DFT results

Al2GeO4F2 in Pnma
functional: r2SCAN
linear strain along a (%) per 1% increase in volume: 0.25
percent change in lattice parameter b per 1% change in volume: 0.36
relative change in cell parameter c (%) for a relative volume change of 1%: 0.39

monoclinic Dy2O3 in C2/m
functional: r2SCAN
linear strain along a (%) per 1% increase in volume: 0.50
percent change in lattice parameter b per 1% change in volume: 0.22
relative change in cell parameter c (%) for a relative volume change of 1%: 0.31

trigonal Rb₂GeF₆
functional: r2SCAN
linear strain along a (%) per 1% increase in volume: 0.26
relative change in cell parameter c (%) for a relative volume change of 1%: 0.48

CuBaSi₂O₆ in I4/mmm, No. 139
functional: r2SCAN
linear strain along a (%) per 1% increase in volume: 0.16
relative change in cell parameter c (%) for a relative volume change of 1%: 0.69